First-principles data

| Compound | Symmetry | Functional | Remark | Result |
|---|---|---|---|---|
| Rb$_2$SrV$_4$O$_{12}$ | #125 | r2SCAN | - | unit-cell volume (38 atoms) 671.8 Å³ |
| Ba$_2$TiVS$_6$ | #164 | PET-OMat-S (machine-learned potential) | - | unit-cell volume (Z = 1) 227.3 Å³ |
| Ti$_2$Fe$_2$Ir$_2$ZnSi | #99 | r2SCAN | - | unit-cell volume 203.5 Å³; number of atoms in the cell 16 |
| RbCu4S4 | P-3m1 | PBE | - | unit-cell volume (9 atoms) 171.1 Å³; volume per atom 19.01 Å³ |
| RbTi$_3$Te$_5$ | #191 | r2SCAN+rVV10 | - | unit-cell volume 261.6 Å³; number of atoms in the cell 9; volume per atom 29.07 Å³ |
| Ru$_2$CuAl$_3$ | #65 | optB88-vdW | - | unit-cell volume (Z = 2) 161.0 Å³ |
| LaNiRhSi$_2$ | #119 | r2SCAN | - | unit-cell volume (Z = 2) 170.3 Å³; volume per atom 17.03 Å³ |
| Pb2TeI2 | P3m1 | vdW-DF3-opt2 | - | unit-cell volume 390.0 Å³; number of atoms in the cell 10; volume per atom 39.00 Å³ |
| double perovskite MgLa$_2$TiO$_6$ | - | r2SCAN | - | unit-cell volume 244.3 Å³; number of formula units Z 2 |
| SrMnTeO$_6$ | #149 | PBEsol | - | unit-cell volume 120.3 Å³; number of atoms in the cell 9 |
| beta-O | R-3m | MACE-MPA-0+D3(BJ) (machine-learned potential) | - | unit-cell volume (hexagonal axes, 6 atoms) 115.4 Å³ |
| MnZnS$_2$ | #164 | PBEsol | not the ground state | unit-cell volume 64.80 Å³; number of atoms in the cell 4 |
| α-MnB$_2$O$_4$ | - | r2SCAN+U | - | unit-cell volume 466.5 Å³; number of atoms in the cell 56 |
| ScBiFe$_2$O$_6$ | #146 | MACE-MPA-0 (machine-learned potential) | not the ground state | unit-cell volume (hexagonal axes, 30 atoms) 367.8 Å³; volume per atom 12.26 Å³ |
| Gd$_4$GaSbS$_9$ | #41 | rVV10 | - | unit-cell volume 2750 Å³; number of atoms in the cell 120; volume per atom 22.92 Å³ |
| KBiS$_2$ | #164 | BEEF-vdW | - | unit-cell volume 114.7 Å³; number of atoms in the cell 4 |
| Ca$_2$Sn$_3$O$_8$ | #12 | r2SCAN | - | unit-cell volume (26 atoms) 360.4 Å³; volume per atom 13.86 Å³ |
| CsAu$_2$F$_7$ | #15 | r2SCAN | - | unit-cell volume (40 atoms) 720.4 Å³; volume per atom 18.01 Å³ |
| rock-salt TmAs | Fm-3m | MACE-MPA-0 (machine-learned potential) | - | unit-cell volume (Z = 4) 190.3 Å³; volume per atom 23.78 Å³ |
| CrFeO$_3$ | #148 | MACE-MPA-0 (machine-learned potential) | - | unit-cell volume (hexagonal axes) 317.4 Å³; number of atoms in the cell 30 |
| Li$_8$Ba$_2$BiSb$_3$ | #6 | PBEsol | - | unit-cell volume 339.8 Å³; number of formula units Z 1; volume per atom 24.27 Å³ |
| ZnAl3ZrN5 | P63mc | r2SCAN | - | unit-cell volume (20 atoms) 223.4 Å³ |
| Mg$_4$PbGe | #123 | PET-OMAD-S (machine-learned potential) | - | unit-cell volume (6 atoms) 143.4 Å³; volume per atom 23.90 Å³ |
| ZrCo$_4$Ge$_6$ | #121 | r2SCAN | - | unit-cell volume (22 atoms) 323.1 Å³; volume per atom 14.68 Å³ |